Computed values

MgCdSSe [Pmm2, No. 25], +1.6% biaxial strain in the (010) plane, other dimensions held
functional: DFT-HSE06
calculated bandgap energy: 2.57 eV

AgNO3 [Pbca], holes
functional: HSE06 with spin–orbit coupling
thermoelectric power (TEP) at 300 K with doping of 1e+18 per cubic centimetre: 610 μV/K
thermoelectric power (TEP) at 300 K with doping of 1e+19 per cubic centimetre: 412 μV/K
thermoelectric power (TEP) at 300 K with doping of 1e+20 per cubic centimetre: 221 μV/K

ScMn2B4 [Immm, No. 71]
functional: DFT-r2SCAN
colour parameter L*: 77
a* (CIELAB colour): 3
yellowness (b*): 3
CIELAB chroma: 5

Cs3KTe2O8 [P-3m1]
functional: DFT-r2SCAN
Cs 5p electron count per atom (filled states): 5.9
Cs 5p-band center vs. VBM (occupied states): -5.66 eV
K 3p electron count per atom (filled states): 6.0
K 3p-band center vs. VBM (occupied states): -10.70 eV
Te 5s electron count per atom (filled states): 0.7
Te 5s-band center vs. VBM (occupied states): -7.49 eV

CoNiIrGa [F-43m, No. 216]
functional: DFT-r2SCAN
Ga 4s electron count per atom (filled states): 1.2
DOS-weighted average of E − EF over occupied Ga 4s states: -7.95 eV
Ga 4p electron count per atom (filled states): 2.6
DOS-weighted average of E − EF over occupied Ga 4p states: -4.49 eV

HfPdIn [P31m, No. 157], substitutional Pb impurity at the In site, 1 in 9
functional: DFT-PBEsol
energy of substitution: 0.66 eV

RhPt2Sn [P4/mmm, No. 123], -1.2% uniaxial strain along [110]
functional: DFT-HSE06
wavenumber of the lowest-lying optical phonon at the Brillouin zone centre (negative if imaginary): 107.3 cm^-1

Sc4CoAu2Ga [R-3m]
functional: DFT-r2SCAN
heat of formation: -0.63 eV/atom